Calculated properties

Calculations on MgHf2Rh4Sn (R-3m) with r²SCAN yield a log moment slope with log volume of 6.36 and a hydrostatic bulk modulus of 181 GPa.